Calculated properties

Q: What does r²SCAN give for CaLaNiCu [#38]?
A: The 400–700 nm absorption cross section per volume of a sphere in water in the small-particle limit is 21 μm²/μm³ and the 700–1350 nm absorption cross section per volume of a sphere in water in the small-particle limit is 6.5 μm²/μm³.

Task: estimate the GGA-PBEsol result for Au₅Pt₃ [#123].
Answer: lowest q = 0 optical phonon frequency ν_opt (minus sign if imaginary) 31.85 cm-1

Q: What does r²SCAN+U give for YbV₂O₆ [#12]?
A: The unscreened plasma frequency is 1.20 eV, the Fermi velocity v_F (rms) is 1.13 ×10⁵ m/s, the ρ_0λ product is 61.5 ×10⁻¹⁶ Ω m², the lowest free-carrier plasma energy is 0.07 eV, the plasma frequency along the direction where it is highest is 2.08 eV and the ρλ product along the best axis is 21.0 ×10⁻¹⁶ Ω m².

Q: What does HSE give for UZrN2 [R-3m]?
A: The calculated electronic band gap is 0.00 eV.